the study of adsorption in HSE06 (starting from r²SCAN's structures) run on B19 MoIr(100) surface (Pmma) finished: E_ads of CO (HSE06) = -2.205 eV